Computed values

Crystal	Symmetry	Functional	in-plane (⊥ c) coefficient of linear thermal expansion at 300 K [ppm/°C]	c-axis coefficient of thermal expansion (CTE) at 300 K [ppm/°C]	Grüneisen parameter at 300 K	Cp (300 K) [J/(mol K)]	Entropy at 298.15 K [J/(mol K)]
NaTaN2	R-3m, no. 166	PBEsol	15.28	19.45	2.441	80.12	83.52